Calculated properties

Q: What does r2SCAN with HSE06 band edges give for Ho incorporated on the Ca sublattice (Ho_Ca) in rhombohedral Sr6CaHfB6O18 [#148] (growth conditions giving the lowest defect formation energy)?
A: The midgap formation energy is -0.61 eV.